formula	space group	method	ΔE_hull [meV atom⁻¹]	density [g/cm³]
CeGa3(BO3)4	R32, rhombohedral	r2SCAN+U	7	4.93